DFT results

Calculations on Al2B in P-3m1 (spin-orbit: if heavy) with linear response in r²SCAN yield an electron-phonon coupling λ in r2SCAN, with any correction for spin-orbit coupling of 0.47.